First-principles data

Within r2SCAN+D4, KSrCaBiO5 [Imm2] is found to have a cell volume V (Z = 2) of 290.1 Å³ and a volume per atom of 16.12 Å³.

Within DFT-r2SCAN, full-Heusler VCo₂Ga is found to have a volume of the unit cell of 187.0 Å³, a number of formula units Z of 4 and a volume per atom of 11.69 Å³.

ThAuSi [P-6m2] was studied in DFT-r2SCAN, where its unit cell volume (3 atoms) equals 66.84 Å³.

Within DFT-PBEsol, NbSiO₄ [P2, No. 3] is found to have a unit cell volume of 319.6 Å³ and a number of atoms in the cell of 18.

Na₂AuAs (sodium gold arsenide) [Cmcm, No. 63] was studied in r2SCAN+rVV10, where its unit cell volume (Z = 4) equals 351.5 Å³.

Within PET-OMAD-S+D3(BJ) (machine-learned potential), CdZnS2 [P3m1] is found to have a unit-cell volume of 255.2 Å³ and a number of formula units Z of 3.

MgTe (magnesium telluride) [P-3m1, No. 164] was studied in MACE-MPA-0+D3(BJ) (machine-learned potential), where its unit-cell volume (4 atoms) equals 128.8 Å³.

Within MACE-MPA-0 (machine-learned potential), MgPd4O8 [R-3m] is found to have a cell volume (hexagonal axes) of 505.2 Å³, a number of formula units Z of 3 and a volume per atom of 12.96 Å³.